compound, symmetry, method, mean electron mass [m_e]
Tl3BiSc2S6, C2/m, r²SCAN, 0.33
Au2SrBr8, "I422, no. 97", r2SCAN+rVV10, 0.56
C4H17MnN3O10S, "P-1, no. 2", r2SCAN+U+rVV10, 30.00
CuGaTeSe, I212121, r2SCAN+rVV10, 0.09
Ag6MgMo10O33, P1, r2SCAN+U, 19.00
AlAgP2O7, "P21/c, no. 14", r²SCAN, 0.56
TiLaSe3, "Pnma, no. 62", r²SCAN, 2.80
Ba2ScV3O11, P21/c, r²SCAN, 7.10